Simulation summary

According to GAM, BaBi2As (C2/m) (remark: doubtful: it includes the strain energy of another functional's geometry) has an energy of mixing from BaAs3 and BaBi3 in the C2/m structure of 71.90 meV/atom.